Calculated properties

Interstitial Ag in Mg14SnTe16 (Imm2) was studied in r2SCAN+rVV10, where its effective volume of one added silver atom equals 29.4 Å³ and its change in total magnetic moment of the cell on adding one Ag atom equals 0.00 Bohr magnetons.